Calculated properties

[PET-MAD-S 1.6 (machine-learned potential)] LaYSeS (space group Cm): cell volume = 198.5 Å³, number of atoms in the cell = 8
[r²SCANh] CeRu4Sb12 (space group Im-3): cell volume = 803.4 Å³, number of atoms in the cell = 34
[PET-MAD-S 1.6 (machine-learned potential)] NbPd2Pt intermetallic (space group I4/mmm): cell volume = 123.7 Å³, number of formula units Z = 2, volume per atom = 15.46 Å³
[PBEsol] Co2Ni2InSb (cobalt nickel indium antimonide) (space group P-6m2) (remark: not the ground state): cell volume (6 atoms) = 80.21 Å³
[GFN1-xTB (tight binding)] SiGe (space group Pmma): cell volume = 92.40 Å³, number of formula units Z = 2, volume per atom = 23.10 Å³
[PET-OMAD-S (machine-learned potential)] TaAlW2 (space group Fm-3m): cell volume = 253.7 Å³, number of atoms in the cell = 16
[rev-vdW-DF2] Ge2ICl7 (space group R3m): cell volume (hexagonal axes) = 1095 Å³, number of formula units Z = 3
[r²SCAN] lautite (CuAsS): cell volume (Z = 4) = 231.2 Å³, volume per atom = 19.27 Å³
[rSCAN] ScAgGa2 intermetallic (space group P4/mmm): cell volume = 69.84 Å³, number of atoms in the cell = 4
[r²SCAN] rhombohedral HoOF: cell volume (hexagonal axes) = 231.1 Å³, number of atoms in the cell = 18
[SevenNet-l3i5 (machine-learned potential)] Hg2OS (space group Cm): cell volume (16 atoms) = 360.4 Å³
[PBEsol] Sc4GaN5 (scandium gallium nitride) (space group R-3m): cell volume (hexagonal axes) = 323.6 Å³, number of formula units Z = 3
[PBEsol] Nd3MnBi5 intermetallic (space group P63/mcm): cell volume = 498.1 Å³, number of formula units Z = 2
[HSE06] YNiCu intermetallic (space group P-6m2): cell volume (3 atoms) = 53.39 Å³
[MACE-MPA-0 (machine-learned potential)] Ti2AlN3 (titanium aluminum nitride) (space group P63mc): cell volume = 137.6 Å³, number of atoms in the cell = 12, volume per atom = 11.47 Å³
[PBEsol] Li2ZnGeS2Se2 (space group C2): cell volume = 334.4 Å³, number of formula units Z = 2